Calculated properties

Within optB88-vdW, pyrite-type RhSe2 (Pa-3) is found to have a spin magnetic moment of Rh of 0.00 Bohr magnetons.